TeO3 (R-3c) by r2SCAN => wavenumber of the most intense Raman band 334 1/cm, percent area of the most intense Raman band 96, absolute Raman efficiency of the dominant peak 1200 ×10⁻⁹ per cm per sr, sum of the scattering efficiencies of all Raman lines 1300 ×10⁻⁹ per cm per sr, average electronic permittivity εel 4.54
ScHfPTe (R3m) by r2SCAN => plasma frequency ωp 1.05 eV, Fermi-surface rms average of vF 2.84 ×10⁵ m/s, λ × ρ0 136 ×10⁻¹⁶ Ω m², lowest Drude plasma frequency 0.81 eV, max. plasma freq. 1.15 eV, resistivity scaling figure of merit ρλ for the best axis 115 ×10⁻¹⁶ Ω m²
TlLa2IO8 (C2/m) by r2SCAN => energy separation between the two highest valence bands 0.27 eV
NbSiAs (P4/nmm), electrons by r2SCAN + spin-orbit coupling (remark: The undoped crystal's own electrons and holes change the coefficient by 10 μV/K or more up to 10²¹ per cm³ at 300 K, up to 10²¹ at 600 K and up to 10²¹ at 900 K, and the second set's often at heavier doping and lower temperature too. Those values, of which some even have their sign reversed, hang on the overlap, and on giving electrons and holes the same relaxation time. r2SCAN can close a real gap. HSE06 gives these bands no gap) => S (300 K, doping 1e+18 cm⁻³) 4 μV/K, S (300 K, doping 1e+19 cm⁻³) 3 μV/K, S (300 K, doping 1e+20 cm⁻³) -1 μV/K, S (300 K, doping 1e+21 cm⁻³) -30 μV/K
CuGeAsS (Cc), (11-1) surface by r2SCAN (remark: may be polar) => E_surf 0.56 J/m²
Ba2PuSbO6 (C2/m), Sb-121 Moessbauer spectrometry by r2SCAN => antimony isomer shift referenced to InSb 7.84 mm/s, quadrupolar coupling constant at the Sb nucleus 0.64 mm/s, Vzz at the Sb nucleus -1.46 ×10²¹ V/m², asymmetry parameter of the electric field gradient at Sb 0.24
ErPuI6 (R-3) by r2SCAN+rVV10 => dNN(Er–I) 2.99 angstrom, dNN(Pu–I) 3.10 angstrom
HfNb2TiO8 (P2/m) by MACE-MPA-0 (machine-learned potential) => lowest q = 0 optical phonon frequency ν_opt (minus sign if imaginary) 48.07 1/cm
Ag3MoO3F3 (R3) by r2SCAN => CBM effective mass 1.10 m_0
ScHfPt2 (Cmcm) by r2SCAN => electron occupation of the 3d subshell per scandium atom 1.8, Sc 3d-band center vs. EF (occupied states) -3.18 eV, electron occupation of the 5d subshell per hafnium atom 2.9, Hf 5d-band center vs. EF (occupied states) -3.18 eV, electron occupation of the 5d subshell per platinum atom 8.9, Pt 5d-band center vs. EF (occupied states) -4.20 eV
P-1 HfZrO4(101) on Pm-3m NiAl(110) by r2SCAN+rVV10 (remark: an idealized interface; this method failed its lab check) => inverse interface capacitance with both electronic and lattice screening 0.6 m²/F, relaxed-ion EOT penalty 0.2 angstrom
Zr2AgCd (P4mm) by r2SCAN => shear modulus 36 GPa, E-modulus 95 GPa
LaCu5Si (C2/m) by r2SCAN => total magnetic moment per atom 0.00 μB per atom
Ni5RhGe2 (Pbam) by r2SCAN => mean Bader atomic volume of nickel 10.7 Å^3, mean Bader atomic volume of rhodium 14.7 Å^3, mean Bader atomic volume of germanium 12.3 Å^3
LiZr2(PO4)3 (R-3c) by r2SCAN => incompressibility 81 GPa
MnIrZn4 (Cmcm) by r2SCAN => density of electronic states at εF 0.23 per eV per atom
LaCu2GeSi (I4mm), Sb substitutional on Si, 1 in 5 by HISS => N(E) within ~0.4 eV of EF 0.185 states/eV per atom
NaLiTeO4 (I-4), +0.8% uniaxial strain along [110] by G0W0+BSE => Eb (lowest direct exciton) 2.681 eV, photon energy of the first optically allowed exciton resonance 5.382 eV, 589 nm refractive index with excitonic contributions included 1.583
Na2Sb2(C2O4)F6 (C2/c) by r2SCAN shifted to the HSE06 gap => lowest photon energy with direct absorption coefficient α_dir ≥ 1 μm⁻¹ 4.90 eV, calculated onset–gap separation (E_onset − E_gap) 0.26 eV, lowest photon energy with direct absorption coefficient α_dir ≥ 10 μm⁻¹ 6.13 eV, coefficient of direct absorption for 589 nm light 0.00 per μm, ideal solar cell efficiency for a 0.5 μm thick absorber with direct absorption only 0.0 %
LaSnO (P4/nmm) by r2SCAN+rVV10 => volume per atom 24.1 Å^3/atom
Sc13S16 (R-3m) by r2SCAN => density ρ 3.17 g cm⁻³, decomposition energy ΔEd (compound minus competing phases) 85 meV atom⁻¹, atomization energy per atom 5.56 eV/atom, total DOS at the Fermi energy 0.42 per eV per atom
SrAlP (Pnma) by r2SCAN => imaginary dielectric function ε2 (interband only) at 0.5 eV 19, imaginary dielectric function ε2 (interband only) at 0.75 eV 8.4, imaginary dielectric function ε2 (interband only) at 1 eV 4.4, imaginary dielectric function ε2 (interband only) at 1.25 eV 3.9, imaginary dielectric function ε2 (interband only) at 1.5 eV 3.7, imaginary dielectric function ε2 (interband only) at 2 eV 8.7
CaMn2O4 (Fddd) by r2SCAN+U => max. atomic moment 3.30 μB, net magnetization 0.00 T, E(lowest non-FM order) − E(FM) -52.4 meV per magnetic atom [experiment: CaMn2O4 (orthorhombic, Pbcm): ordered moment 3.6 μB (for Mn, 4.2 K)]
HfTi2P4 (Immm) by PBEsol => density ρ 6.263 g cm⁻³, mean nearest-neighbor separation 2.472 angstrom, lattice parameter a 3.339 angstrom, cell parameter along the b axis 3.387 angstrom, cell length c 18.66 angstrom, average distance from the P site to its first coordination shell 2.461 angstrom
RbSr2USe5 (Immm) by r2SCAN+rVV10 => calculated band gap Eg 0.85 eV
Zr3TaSe8, P substitutional on Se (site 4 of 4) in a sheet, 6.25% P by HSE06 => N(E) within ~0.4 eV of EF 0.204 states/eV per atom
Sc4Sb2PS (P4/mmm) by HSE06 (remark: without LO-TO splitting) => ω_max(Γ) 292 1/cm
La2Fe2Co15 (R-3m), (11-23) surface by r2SCAN => E_surf 1.83 J/m²
Pa3PuN7 (Cmcm) by r2SCAN => volume per atom 14.1 Å^3/atom
Sr2Pd4CuAs3 (P-4m2) by r2SCAN => ρλ along the worst axis 26.3 ×10⁻¹⁶ Ω m²
CdMnIn4S8 (P-4) by r2SCAN+rVV10 => energy above the convex hull 60 meV atom⁻¹, atomization energy per atom 3.65 eV/atom, density ρ 4.19 g cm⁻³
SrMnZnAs (P4/nmm) by HSE06 (remark: doubtful; without LO-TO splitting) => ω_max(Γ) 229 1/cm